Computed values

Ba3ClI2P3Sr3 (space group Cm, No. 8) by PBEsol -> heat of formation -1.58 eV/atom
B2NiW (space group Pmma, No. 51) by r2SCAN -> heat of formation -0.23 eV/atom
Co4FeIr (space group P4/mmm, No. 123) by r2SCAN -> heat of formation -0.05 eV/atom
Al3Au4Zr (space group R-3m, No. 166) by r2SCAN -> heat of formation -0.46 eV/atom
Ba2CeHgSe5 (space group Cmc21, No. 36) by r²SCAN+rVV10 -> heat of formation -1.78 eV/atom
CaLa2O4 (space group Fd-3m, No. 227) by r²SCAN+D3(BJ) -> heat of formation -3.43 eV/atom
CoCrNi (space group Imm2, No. 44) by r2SCAN -> heat of formation 0.14 eV/atom
AuMgS4ScSi (space group P3m1, No. 156) by r²SCAN+rVV10 -> heat of formation -1.09 eV/atom